Calculations on InScS3 (Cmc21, No. 36) with r2SCAN, static, by perturbation theory yield a static SHG d_max (parallel polarizations) of 17.37 pm/V and a static powder d_eff of 12.20 pm/V.